Calculated properties

PdTa [P4/nmm]
functional: PBEsol+DMFT
electronic specific heat coefficient Cel/T: 2.320 mJ/(mol K²)

Cu4Nb [I4/m]
functional: PBEsol+DMFT
electronic specific heat coefficient Cel/T: 9.255 mJ/(mol K²)

Cu2Ag2Co3 [Cm], pressure: 5 GPa
functional: PBEsol+DMFT
electronic specific heat coefficient Cel/T: 102.13 mJ/(mol K²)

VPd7 [I4/mmm]
functional: PBEsol+DMFT
electronic specific heat coefficient Cel/T: 16.432 mJ/(mol K²)

NiIn2Co5 [Cm]
functional: PBEsol+DMFT
electronic specific heat coefficient Cel/T: 142.32 mJ/(mol K²)

Ti6O2N [P42/mnm]
functional: PBEsol+DMFT
electronic specific heat coefficient Cel/T: 15.354 mJ/(mol K²)

TiHf2N2 [R3m]
functional: PBEsol+DMFT
electronic specific heat coefficient Cel/T: 6.570 mJ/(mol K²)

Cu2VGe [I4/mmm]
functional: PBEsol+DMFT
electronic specific heat coefficient Cel/T: 15.272 mJ/(mol K²)